Computed values

Within r2SCAN meta-GGA, CuPdSnS4 [Imma] is found to have a bulk modulus B$_{0}$ of 90 GPa.

I-42d CuBSe2(101) on Ia-3 Gd2O3(110) was studied in r²SCAN+rVV10 with HSE06 band edges (remark: 4f levels left out), where its valence band lineup (film measured from the substrate) equals 2.44 eV and its conduction band lineup (film measured from the substrate) equals -0.61 eV.

The 237Np Mössbauer spectrum of LiNpCl6 [C2/m] was studied in r²SCAN+rVV10, where its Np isomer shift δ (vs. NpAl$_{2}$) equals -26 mm/s.

PdScSi [Pnma] was studied in r2SCAN meta-GGA, where its ε′(633 nm) equals 2.0 and its imaginary dielectric function ε$_{2}$(633 nm) equals 18.

chalcopyrite As$_{2}$GaIn was studied in r²SCAN+rVV10, where its E$_{hull}$ equals 8 meV per atom, its E$_{coh}$ equals 3.34 eV atom⁻¹ and its calculated density equals 5.52 g/cc.

Within r2SCAN meta-GGA, RuTi$_{3}$ [Immm] is found to have a room-temperature resistivity of 43.6 micro-ohm cm.

CdCl$_{5}$MnNa [C2/c] was studied in r²SCAN+U+rVV10, where its m*$_{h}$ (∥ [101]) equals 2.9 m₀, its m$_{h}$* at 6° from [10−1] equals 12 m₀ and its hole mass along the b-axis equals 21 m₀.

Within GGA-PBEsol, Ba$_{4}$O$_{12}$PbTi$_{3}$ [Pm] is found to have a cell volume per atom of 13.4 Å3/atom.

Within r2SCAN meta-GGA, GaAlSe2 [I4/mcm] is found to have a formation energy of -0.68 eV atom⁻¹.

InNb$_{4}$Zr$_{2}$ [Cmmm] was studied in r²SCAN+rVV10, where its magnetic moment equals 0.00 Bohr magnetons per atom.

Within HSE06 hybrid DFT, Cs2WOCl5 [I4mm] is found to have a maximum magnitude of the atomic-sphere moment μ(W) of 0.31 μ_B.

Within r2SCAN meta-GGA, B$_{2}$Ir$_{2}$Sr [Fddd] is found to have an elastic stiffness C11 of 221 GPa, an elastic stiffness C12 of 138 GPa, an elastic stiffness C13 of 161 GPa, an elastic stiffness C22 of 314 GPa, an elastic stiffness C23 of 108 GPa and an elastic stiffness C33 of 257 GPa.